SrCa7Co6Fe2O24 (Amm2) was studied in r²SCAN+U, where its magnetization equals 0.49 T and its P(EF) equals 100 %.

HoCo2B2 (I4/mmm) was studied in r²SCAN, where its volume equals 12 Å^3/atom.

Within r²SCAN, AgBiSCl2 (Cmcm) is found to have a convex hull distance ΔE_hull of 0.0 meV/atom, an atomisation energy per atom of 2.90 eV/atom, a ρ of 5.73 g/cc and a formation energy with SOC of -0.690 eV/atom.

ScNbFeRu (P4mm) was studied in r²SCAN, where its second-order elastic constant C11 equals 334 GPa, its second-order elastic constant C12 equals 91.9 GPa, its second-order elastic constant C13 equals 82.0 GPa, its second-order elastic constant C33 equals 287 GPa, its second-order elastic constant C44 equals 64.8 GPa and its second-order elastic constant C66 equals 72.1 GPa.